Simulation summary

[hybrid DFT (HSE06)] rock-salt ZnO in Fm-3m: computed E_gap = 2.7 eV; vs measured: ZnO (P63mc): band gap 3.44 eV
[r2SCAN+rVV10] Rb2Na3I5 in C2/m: rubidium 4p occupation number per atom = 6.0, normalized first moment of the occupied Rb 4p projected density of states about the VBM = -9.71 eV, iodine 5p occupation number per atom = 5.7, normalized first moment of the occupied I 5p projected density of states about the VBM = -0.89 eV
[DFT (r2SCAN)] ZnIrLa2 in #38: real permittivity ε′ at 633 nm = 1.4, absorptive part ε2 of the complex permittivity for 633 nm light = 17
[hybrid DFT (HSE06)] HfTe in P-6m2: average volume per atom = 23 Å³/atom
[hybrid DFT (HSE06)] AuPd2Ca3 in #65, (010) face, 22.2 Å thick: computed E_gap = 0.0 eV
[r2SCAN+rVV10] Na4LiCe3Se8 in R-3m: magnetization M = 0.1 μB per atom
[r2SCANh] Bi3GaSi6O18 in P3: computed Eg (direct) = 4.43 eV, bandgap calculated with spin–orbit coupling (SOC) = 4.38 eV, theoretical density = 4.99 g/cm3, decomposition energy ΔEd (compound minus competing phases) = 75 meV/atom
[DFT (r2SCAN)] GaCuPt2La in #119: 400–700 nm absorption cross section per volume of a sphere in water in the small-particle limit = 18 μm²/μm³, 700–1350 nm absorption cross section per volume of a sphere in water in the small-particle limit = 6.3 μm²/μm³
[DFT (r2SCAN)] Pd2F5 in C2/c: cohesion energy = 3.20 eV atom⁻¹, theoretical density = 5.53 g/cm3
[DFT (r2SCAN)] Co in Al at 400 K: ΔG_seg at grain boundaries = -0.705 eV, grain boundary segregation energy for the lowest-energy site = -1.09 eV, change in crystal volume due to one solute atom = -11.0 Å3
[r2SCAN+rVV10] LiUO2(PO4)·4H2O in P4/n: average on-site force constant of Li = 84 N/m, average on-site force constant of U = 782 N/m, average on-site force constant of H = 264 N/m, average on-site force constant of P = 987 N/m, average on-site force constant of O = 405 N/m
[r2SCAN+U] MnSiO3 in P21/c: average on-site force constant of Mn = 149 N/m, average on-site force constant of Si = 720 N/m, average on-site force constant of O = 313 N/m
[DFT (r2SCAN)] ZrLi2GeSe4 in #10: average partial charge on lithium by Bader partitioning = 0.91 e, average partial charge on zirconium by Bader partitioning = 2.03 e, average partial charge on germanium by Bader partitioning = 0.80 e, average partial charge on selenium by Bader partitioning = -1.16 e
[DFT (r2SCAN)] TiNiPd2 in P4/mmm, at 9 GPa: lowest zone-centre optic mode frequency (negative when imaginary) = 142.6 cm^-1
[DFT (r2SCAN)] Co4YB4 in #137, (001) face, terminated by Y over 2 Co: WF = 2.3 eV
[HSE06 + SOC] LaSrAsTe in #160, p-type carriers: thermoelectric power at 600 K and a carrier density of 1e+18 cm⁻³ = 523 uV/K, thermoelectric power at 600 K and a carrier density of 1e+19 cm⁻³ = 330 uV/K, thermoelectric power at 600 K and a carrier density of 1e+20 cm⁻³ = 162 uV/K, thermoelectric power at 600 K and a carrier density of 1e+21 cm⁻³ = 62 uV/K